formula & space group & system & functional & antimony isomer shift referenced to InSb [mm/s] & signed quadrupole coupling constant (QCC) of Sb [mm/s] & V$_{zz}$(Sb) [×10²¹ V/m²] & EFG asymmetry parameter η at the Sb site \\
\hline
Ni$_{6}$PtSb & P-6m2 & Mössbauer signal from 121Sb nuclei & r2SCAN & 2.62 & -1.04 & 2.36 & 0.00 \\